Within r2SCAN, NiY [Cmcm, no. 63] (elements: metals) (remark: another defect is cheaper) is found to have a formation energy E<sub>f</sub> of the most favorable swap defect between two different elements of 4.29 eV. Within r2SCAN, FeSi-type ruthenium monosilicide (elements: metals) is found to have a formation energy E<sub>f</sub> of the most favorable swap defect between two different elements of 2.71 eV.